Calculated properties

r2SCAN+rVV10 predicts that Pb4Sn11MoTe16 [I4/mmm] (remark: the magnetic order is undecided) has a net moment of 3.97 μB per formula unit. PBEsol+SOC gives WTi2Se6 [P-31m, trigonal] (remark: another spin order may be lower) a net moment of 1.57 μB per formula unit. HSE06 predicts that NbFeIr6 [P-6m2, hexagonal] (remark: not the ground state) has a net moment of 3.93 μB per formula unit. HSE06 predicts that TlPO3 [P21/c] has a net moment of 0.00 μB per formula unit. optB86b-vdW gives Zr2FeIn3 [P63/mmc, hexagonal] (remark: not the ground state) a net moment of 2.25 μB per formula unit. optPBE-vdW predicts that triclinic CuWO4 [P-1, triclinic] (remark: other calculations of this phase find no net moment) has a net moment of 0.99 μB per formula unit. r2SCAN+rVV10 predicts that zinc blende BeSe has a net moment of 0.00 μB per formula unit. r2SCAN gives Al3AsS6 [R3] a net moment of 0.00 μB per formula unit. HSEsol predicts that Rb24Cd7SnI40 [I-4m2, tetragonal] has a net moment of 0.00 μB per formula unit. r2SCAN+rVV10 predicts that NiSe2 [Pnnm, orthorhombic] (remark: the magnetic order is undecided) has a net moment of 0.42 μB per formula unit. PBE gives Co3Si [Pm-3m, cubic] a net moment of 1.30 μB per formula unit. r2SCAN+D4 gives YOBr [I4/mmm, tetragonal] a net moment of 0.00 μB per formula unit. LDA gives Lu2Ni2Al [Immm, orthorhombic] a net moment of 0.00 μB per formula unit. r2SCAN gives Na4CdO3 [Cc, monoclinic] a net moment of 0.00 μB per formula unit. r2SCAN gives La2HfO4 [P3m1, trigonal] (remark: the magnetic order is undecided) a net moment of 0.26 μB per formula unit. r2SCAN gives ScTiGe [I4/mmm, tetragonal] a net moment of 1.6 μB per formula unit. r2SCAN gives TlSrO2Cl [C2/m] a net moment of 0.00 μB per formula unit. optB86b-vdW gives Rb2HgCl2F2 [I4/mmm] a net moment of 0.00 μB per formula unit. r2SCAN gives GaTaF6 [Fm-3m, cubic] a net moment of 0.00 μB per formula unit. optB86b-vdW gives HfVTi2O8 [Cmm2, orthorhombic] (remark: another spin order may be lower) a net moment of 1.00 μB per formula unit. r2SCAN predicts that AcFe9Si4 [P63/mmc, hexagonal] (remark: the magnetic order is undecided) has a net moment of 19.20 μB per formula unit. HSE06 predicts that Ti5V3O16 [P1] (remark: another spin order may be lower) has a net moment of 3.00 μB per formula unit. r2SCAN+D3 gives skutterudite EuRu4Sb12 a net moment of 6.43 μB per formula unit. r2SCAN+U predicts that Rb2MnU3O12 [R-3m] has a net moment of 0.00 μB per formula unit. r2SCAN predicts that Be2TiO4 [I-42d, tetragonal] has a net moment of 0.00 μB per formula unit. r2SCAN gives SrZn2O(TeO3)2 [C2, monoclinic] a net moment of 0.00 μB per formula unit. r2SCAN gives BaCu3AuTe2 [P21/m, monoclinic] a net moment of 0.00 μB per formula unit. HSE06 predicts that Li5CuS3 [Imm2, orthorhombic] has a net moment of 0.00 μB per formula unit. r2SCAN+rVV10 gives Ac3InSe6 [Cmc21, orthorhombic] a net moment of 0.00 μB per formula unit. r2SCAN gives Y2FeSbO7 [Imma, orthorhombic] a net moment of 0.00 μB per formula unit. r2SCAN+rVV10 gives Co2Zn3Sb4 [P21/c] a net moment of 0.00 μB per formula unit. r2SCAN+rVV10 gives CuReCl6 [C2/m] a net moment of 2.0 μB per formula unit.